{"formula": "crystalline Mo3WC4 in contact with amorphous ZrO2, interfacial oxygen 4.5 nm⁻²", "xc": "r2SCAN with HSE06 band edges", "remark": "a learned potential made the glass; doubtful", "hole Schottky barrier [eV]": 3.72}
{"formula": "Sb3Al in contact with amorphous HfO2", "xc": "r2SCAN with HSE06 band edges", "remark": "a learned potential made the glass; doubtful", "hole Schottky barrier [eV]": 4.116}
{"formula": "amorphous TixZr1−xO2 (x = 0.7) on GaN", "xc": "r2SCAN with hybrid band edges", "remark": "a learned potential made the glass", "hole barrier height [eV]": 0.80}
{"formula": "crystalline CrNb in contact with amorphous ZrO2", "xc": "r2SCAN with HSE06 band edges", "remark": "a learned potential made the glass; doubtful", "hole Schottky barrier [eV]": 4.11}
{"formula": "crystalline V3Pb in contact with amorphous Al2O3, interfacial oxygen 2 nm⁻²", "xc": "r2SCAN with HSE06 band edges", "remark": "a learned potential made the glass; doubtful", "hole Schottky barrier [eV]": 4.332}
{"formula": "amorphous Hf0.9Sc0.1O1.95 on GaN", "xc": "r2SCAN with hybrid band edges", "remark": "a learned potential made the glass", "hole barrier height [eV]": 1.171}
{"formula": "amorphous Sc0.6Hf0.4O1.7 on 4H-SiC", "xc": "r2SCAN with hybrid band edges", "remark": "a learned potential made the glass", "hole barrier height [eV]": 2.196}
{"formula": "monolayer Bi2Se3 on Cu3Au(111)", "xc": "r2SCAN+rVV10 with HSE06 band edges", "remark": "this method failed a lab check: a barrier's change between two contacts, against spectra", "hole Schottky barrier [eV]": 1.776}
{"formula": "Co2P on ZnO(000-1)", "xc": "r2SCAN with HSE06 band edges", "remark": "this method failed its lab check", "hole Schottky barrier [eV]": 2.54}